KSi (I41/acd) by r²SCAN → largest phonon frequency in the Brillouin zone 487 cm^-1, phonon band center 168 cm^-1, Debye temp. (from avg. phonon frequency) 321 K, largest frequency gap in the phonon band structure 120 cm^-1, ZPE 31.2 meV per atom, constant-volume specific heat (Cv, 298 K) 0.689 kJ/(kg K)
ordered Mg0.5Zn0.5Se (I-42d), antisite Zn on the Se sublattice (ZnSe) by DD-RSH-CAM (remark: further charges may be stable) → ε(4+/2+) − E_v 0.76 eV, E_c − ε(4+/2+) 3.08 eV, ε(2+/+) − E_v 2.31 eV, E_c − ε(2+/+) 1.53 eV, ε(+/0) − E_v 2.43 eV, E_c − ε(+/0) 1.41 eV
WMo2Al (P42/mmc), neutral Mo vacancy, 32-atom cell by r²SCAN → mean outward displacement of first-shell atoms from the defect site -0.006 Å, max. displacement of host atoms 0.105 Å
(01-15) LiLa2Mg16 surface (R3m) by r²SCAN → surface energy 0.88 J m⁻²
Ag3PSe4 (Pmn21) by r²SCAN → longitudinal piezoelectric e constant maximised over direction 0.37 C m⁻², longitudinal piezoelectric d constant maximised over direction 10.4 pC/N, highest piezoelectric d constant for shear deformation 16.8 pC/N, magnitude of the hydrostatic piezoelectric strain constant 3.5 pC/N, maximum longitudinal piezoelectric voltage coefficient 94.5 mV m/N, max. thickness-mode k² 2.1 %
amorphous BC:H (78 at.% B, 13 at.% C and 9 at.% H, 2.095 g/cm3) by r2SCAN+rVV10 (remark: a learned potential made the glass) → harmonic heat capacity at 100 K 0.167 kJ/(kg K), harmonic heat capacity at 150 K 0.395 kJ/(kg K), harmonic heat capacity at 200 K 0.660 kJ/(kg K), harmonic heat capacity at 250 K 0.918 kJ/(kg K), harmonic heat capacity at 300 K 1.15 kJ/(kg K), harmonic heat capacity at 400 K 1.51 kJ/(kg K)
PbIn6Cl8 (R-3) by r2SCAN+rVV10 → volume per atom 31.8 Å³/atom
KInS (Pnma) by HSE → Debye temperature Θ_D from the average sound velocity 186.8 K
wurtzite InSb by HSE → calculated band gap 0.37 eV [measured: InSb (zincblende, F-43m): band gap = 0.17 eV (300 K)]
(11-20) wurtzite AlP surface (P63mc), t_film = 11.6 Å by revTPSS (remark: doubtful: it includes the strain energy of another functional's geometry) → surface energy 0.84 J m⁻²
CaNi2Pd (R-3m) by r2SCAN + SOC → spin magnetization μ₀M 0.19 T
AgCuAl2Se4 (I-42m), missing Se atom (VSe), growth conditions most conducive to defect formation by r2SCAN with HSE06 band edges → defect formation enthalpy with the Fermi energy at midgap 2.08 eV